Calculated properties

* SrAg₂SnS₃Se [P1]: hybrid DFT (HSE06) computed bandgap 1.1 eV
* PtCuPO2 [Cmc21]: DFT (PBEsol) (remark: without LO-TO splitting) top zone-centre optical mode 933 cm-1
* Zr2Ta2FeCo [P4212], 1 + 1 superlattice: MS0 (remark: doubtful: it includes the strain energy of another functional's geometry) formation energy -0.1 eV per atom
* intermetallic NpAl₃ [Pm3̄m]: DFT (r2SCAN) λ at the reflectance dip 720 nm, reflectance at the dip minimum 53 %
* monoclinic Cu₂SnS₃(010) grown on monoclinic Cu₂GeSe₃(010): r²SCAN+rVV10 with HSE06 band edges ΔEv (Cu₂SnS₃ relative to Cu₂GeSe₃) -0.168 eV, ΔEc (Cu₂SnS₃ relative to Cu₂GeSe₃) -0.0483 eV
* breyite (calcium metasilicate) [P1̄]: DFT (r2SCAN) bulk modulus B 83 GPa; vs measured: CaSiO3 (perovskite, Pm-3m): bulk modulus = 232 GPa (X-ray diffraction compression)
* silver niobium telluride AgNb₂Te₄ [Pm]: r²SCAN+rVV10 5p orbital population per Te atom (occupied states) 4.2, centroid of the occupied Te 5p PDOS (EF = 0) -2.95 eV
* Sn₆H₁₆O₄P₂ [P1̄]: HSE06+D3(BJ) computed minimum direct band gap 3.159 eV